DFT results

r2SCAN gives YFe8Al4 (space group #139) a unit cell volume of 364.3 Å³, a number of atoms in the cell of 26 and a volume per atom of 14.01 Å³.
HSE06 gives KLaZr2O6 (space group #123) a volume of the unit cell of 140.1 Å³ and a number of atoms in the cell of 10.
r2SCAN gives W4Rh5Zn (space group #123) a unit cell volume of 143.7 Å³, a number of atoms in the cell of 10 and a volume per atom of 14.37 Å³.
r²SCAN+rVV10 predicts that cubic aluminum antimonide has a cell volume V (Z = 4) of 233.5 Å³ and a volume per atom of 29.19 Å³.
MACE-MPA-0 (machine-learned potential) predicts that Ga2AlN2As (space group #156) has a unit cell volume (6 atoms) of 87.28 Å³.
r2SCAN predicts that Cd6Sn2S4TeSe3 (space group Fmm2) has a volume of the conventional unit cell (64 atoms) of 1488 Å³ and a volume per atom of 23.25 Å³.
r²SCANh gives ordered PbSnSeS0.5Te0.5 (space group #47) a unit cell volume (8 atoms) of 231.1 Å³ and a volume per atom of 28.89 Å³.
r²SCAN+D3(BJ) gives ZnLa2N2 (space group #139) a conventional cell volume (10 atoms) of 178.1 Å³.